Calculations on holes in GaAl(BO3)2 in R-3 with r²SCAN + spin-orbit coupling yield a thermoelectric power at 300 K and a carrier density of 1e+18 cm⁻³ of 694 uV/K, a thermoelectric power at 300 K and a carrier density of 1e+19 cm⁻³ of 496 uV/K, a thermoelectric power at 300 K and a carrier density of 1e+20 cm⁻³ of 302 uV/K and a thermoelectric power at 300 K and a carrier density of 1e+21 cm⁻³ of 141 uV/K. With HSE06 + spin-orbit coupling, we obtain for holes in YAl7N8 in Cm (remark: The holes are so heavy that they may hop rather than move in bands, which the calculation assumes) a thermoelectric power at 300 K and a carrier density of 1e+18 cm⁻³ of 724 uV/K, a thermoelectric power at 300 K and a carrier density of 1e+19 cm⁻³ of 526 uV/K, a thermoelectric power at 300 K and a carrier density of 1e+20 cm⁻³ of 329 uV/K and a thermoelectric power at 300 K and a carrier density of 1e+21 cm⁻³ of 143 uV/K. With HSE06 + spin-orbit coupling, we obtain for holes in Sb4Te3 in R-3m a thermoelectric power at 300 K and a carrier density of 1e+18 cm⁻³ of 61 uV/K, a thermoelectric power at 300 K and a carrier density of 1e+19 cm⁻³ of 60 uV/K and a thermoelectric power at 300 K and a carrier density of 1e+20 cm⁻³ of 40 uV/K. Calculations on holes in SrLu2O4 in Pnma with r²SCAN + spin-orbit coupling yield a thermoelectric power at 300 K and a carrier density of 1e+18 cm⁻³ of 651 uV/K, a thermoelectric power at 300 K and a carrier density of 1e+19 cm⁻³ of 454 uV/K, a thermoelectric power at 300 K and a carrier density of 1e+20 cm⁻³ of 265 uV/K and a thermoelectric power at 300 K and a carrier density of 1e+21 cm⁻³ of 102 uV/K. Calculations on electrons in C10H26IKN2O6 in P-1 with r²SCAN + spin-orbit coupling yield a thermoelectric power at 300 K and a carrier density of 1e+18 cm⁻³ of -678 uV/K, a thermoelectric power at 300 K and a carrier density of 1e+19 cm⁻³ of -480 uV/K, a thermoelectric power at 300 K and a carrier density of 1e+20 cm⁻³ of -288 uV/K and a thermoelectric power at 300 K and a carrier density of 1e+21 cm⁻³ of -122 uV/K. With r²SCAN + spin-orbit coupling, we obtain for holes in Pb5ZrTi4O15 in Cmm2 a thermoelectric power at 300 K and a carrier density of 1e+18 cm⁻³ of 490 uV/K, a thermoelectric power at 300 K and a carrier density of 1e+19 cm⁻³ of 293 uV/K, a thermoelectric power at 300 K and a carrier density of 1e+20 cm⁻³ of 112 uV/K and a thermoelectric power at 300 K and a carrier density of 1e+21 cm⁻³ of 25 uV/K. Calculations on holes in Ag2ZnScF7 in Imm2 with HSE06 + spin-orbit coupling (remark: The holes are so heavy that they may hop rather than move in bands, which the calculation assumes) yield a thermoelectric power at 300 K and a carrier density of 1e+18 cm⁻³ of 783 uV/K, a thermoelectric power at 300 K and a carrier density of 1e+19 cm⁻³ of 584 uV/K, a thermoelectric power at 300 K and a carrier density of 1e+20 cm⁻³ of 386 uV/K and a thermoelectric power at 300 K and a carrier density of 1e+21 cm⁻³ of 189 uV/K. Calculations on electrons in SrGe6N8 in Imm2 with r²SCAN + spin-orbit coupling yield a thermoelectric power at 300 K and a carrier density of 1e+18 cm⁻³ of -570 uV/K, a thermoelectric power at 300 K and a carrier density of 1e+19 cm⁻³ of -373 uV/K, a thermoelectric power at 300 K and a carrier density of 1e+20 cm⁻³ of -190 uV/K and a thermoelectric power at 300 K and a carrier density of 1e+21 cm⁻³ of -60 uV/K.